formula	space group	theory	result
monoclinic Al13Zr5Ge2	No. 12	DFT (r2SCAN)	cell volume (40 atoms) 694.8 Å³
CaYAuAg	F-43m	PET-OMat-S (machine-learned potential)	cell volume V (16 atoms) 381.2 Å³
cubic Rb4Zn6Ga4SiBi12	No. 217	DFT (r2SCAN)	unit cell volume (Z = 2) 1651 Å³
rhombohedral SnBaRb2F6	No. 146	DFT (r2SCAN)	unit-cell volume (hexagonal axes) 621.3 Å³; number of atoms in the cell 30